1. C$_{16}$H$_{12}$BrNO$_2$ (#2): r²SCAN+rVV10 electron effective mass m* 4.10 m_0
2. fluor-topaz (Al$_2$SiO$_4$F$_2$): r2SCAN electron effective mass m* 0.46 m_0
3. Rb$_3$Ca$_2$I$_2$Cl$_5$ (#139): r²SCAN+rVV10 electron effective mass m* 0.39 m_0
4. SrO2 (C2/c), +1.5% shear strain between [010] and [001]: r2SCAN (remark: doubtful: the differences between the cells may be largely numerical noise or rounding) electron effective mass m* 1.05 m_0
5. ordered MgS$_{0.25}$Te$_{0.75}$ (#156): WC electron effective mass m* 0.22 m_0
6. MgAu$_2$F$_8$ (#82): r2SCAN electron effective mass m* 5.60 m_0
7. CsTaWO$_6$ (#74): r2SCAN electron effective mass m* 2.00 m_0
8. VGeO$_4$ (#59): r2SCAN (remark: doubtful) electron effective mass m* 3.07 m_0
9. Sr2AlRuO6 (R-3m): r2SCAN electron effective mass m* 2.50 m_0